First-principles data

crystal & symmetry & system & method & remark & computed paramagnetic-state gap in the dynamical mean-field theory calculation of optical properties [eV] & DMFT reflectance at 5000 nm [%] & optical absorption coefficient α at λ = 5000 nm (DMFT) [per μm] & DMFT optical spectral weight below 0.5 eV relative to band theory [%] & α$_{sol}$ (flat surface, DMFT) [%] & DMFT luminous transmittance of a 10 nm thick metallic film [%] \\
\hline
Dy$_{2}$Fe$_{14}$Al$_{3}$ & R3m, rhombohedral & double counting: fixed, bands: r2scan, kelvin: 600, wavelength: 5000 & r2SCAN+DMFT at 600 K with a fixed double counting & 4f levels left out & 0.0 & 82 & 25.9 & 93 & 34.9 & 21 \\